Co1 Ge2 Mn1 Y1 (I4̄m2) was studied in DFT (r2SCAN), where its absolute value of the nuclear quadrupole coupling constant of germanium equals 36.0 MHz and its highest NQR transition frequency for Ge equals 5.74 MHz.
Within DFT (r2SCAN), CsNa2Cl3·2H2O (C2/c) is found to have an absolute value of the nuclear quadrupole coupling constant of oxygen of 8.67 MHz and a highest NQR transition frequency for O of 2.37 MHz.
Cu1 Ge2 In3 La3 (P6̄2m) was studied in DFT (r2SCAN), where its absolute value of the nuclear quadrupole coupling constant of copper equals 7.46 MHz, its highest NQR transition frequency for Cu equals 3.73 MHz, its Vzz(In) equals -7.48 ×10²¹ V/m², its quadrupole asymmetry parameter for indium equals 0.64, its absolute value of the nuclear quadrupole coupling constant of indium equals 140 MHz and its highest NQR transition frequency for In equals 22.5 MHz.
Ba1 Cd1 P1 Sb1 Sr1 (Cmc2₁) was studied in r2SCAN+rVV10, where its absolute value of the nuclear quadrupole coupling constant of strontium equals 15.4 MHz, its highest NQR transition frequency for Sr equals 2.53 MHz, its Vzz(Cd) equals -5.60 ×10²¹ V/m², its quadrupole asymmetry parameter for cadmium equals 0.40, its Vzz(Sb) equals -21.9 ×10²¹ V/m² and its quadrupole asymmetry parameter for antimony equals 0.64.
Within DFT (r2SCAN), Al1 Cu4 S4 (I4̄2m) is found to have an absolute value of the nuclear quadrupole coupling constant of sulfur of 7.08 MHz and a highest NQR transition frequency for S of 3.54 MHz.
Al2 Ga1 Mg8 (Immm) was studied in DFT (r2SCAN), where its absolute value of the nuclear quadrupole coupling constant of aluminum equals 1.80 MHz and its highest NQR transition frequency for Al equals 0.491 MHz.
Within DFT (r2SCAN), Br1 I1 Na4 O1 (I4mm) is found to have an absolute value of the nuclear quadrupole coupling constant of iodine of 10.6 MHz, a highest NQR transition frequency for I of 3.19 MHz, a Vzz(Br) of -0.69 ×10²¹ V/m², a quadrupole asymmetry parameter for bromine of 0.00, an absolute value of the nuclear quadrupole coupling constant of bromine of 5.15 MHz and a highest NQR transition frequency for Br of 2.58 MHz.
Hf1 Ru1 Ti2 (P4/mmm) was studied in DFT (r2SCAN), where its absolute value of the nuclear quadrupole coupling constant of titanium equals 3.76 MHz, its highest NQR transition frequency for Ti equals 0.807 MHz, its Vzz(Ru) equals 0.20 ×10²¹ V/m², its quadrupole asymmetry parameter for ruthenium equals 0.00, its absolute value of the nuclear quadrupole coupling constant of ruthenium equals 2.25 MHz and its highest NQR transition frequency for Ru equals 0.675 MHz.
Within DFT (r2SCAN), La1 Mn2 N1 P1 (Cmcm) is found to have an absolute value of the nuclear quadrupole coupling constant of nitrogen of 0.281 MHz and a highest NQR transition frequency for N of 0.278 MHz.
Within r2SCAN+rVV10, As1 Cl6 K1 Pb1 (P312) is found to have an absolute value of the nuclear quadrupole coupling constant of chlorine of 23.3 MHz and a highest NQR transition frequency for Cl of 12.4 MHz.
LaRu2Ga2B (P4/mmm) was studied in DFT (r2SCAN), where its absolute value of the nuclear quadrupole coupling constant of ruthenium equals 79.5 MHz, its highest NQR transition frequency for Ru equals 23.8 MHz, its Vzz(Ga) equals -0.22 ×10²¹ V/m², its quadrupole asymmetry parameter for gallium equals 0.00, its absolute value of the nuclear quadrupole coupling constant of gallium equals 0.892 MHz and its highest NQR transition frequency for Ga equals 0.446 MHz.
Within r2SCAN+rVV10, K8 Sr1 Te6 (I4̄2m) is found to have an absolute value of the nuclear quadrupole coupling constant of strontium of 42.3 MHz and a highest NQR transition frequency for Sr of 7.04 MHz.
Within DFT (r2SCAN), Na2[B(OH)4]Cl (P4/nmm) is found to have an absolute value of the nuclear quadrupole coupling constant of hydrogen of 0.283 MHz, a highest NQR transition frequency for H of 0.218 MHz, a Vzz(B) of 0.14 ×10²¹ V/m², a quadrupole asymmetry parameter for boron of 0.00, an absolute value of the nuclear quadrupole coupling constant of boron of 0.138 MHz and a highest NQR transition frequency for B of 0.069 MHz.
Within r2SCAN+rVV10, Ba1 Se3 Ta1 (P2₁/c) is found to have an absolute value of the nuclear quadrupole coupling constant of tantalum of 974 MHz and a highest NQR transition frequency for Ta of 193 MHz.
Ca1 Ge2 Rh1 Ru1 (I4̄m2) was studied in DFT (r2SCAN), where its absolute value of the nuclear quadrupole coupling constant of germanium equals 31.6 MHz and its highest NQR transition frequency for Ge equals 5.07 MHz.
Within DFT (r2SCAN), K3ScGe2O7 (P63/mmc) is found to have an absolute value of the nuclear quadrupole coupling constant of germanium of 35.3 MHz and a highest NQR transition frequency for Ge of 5.89 MHz.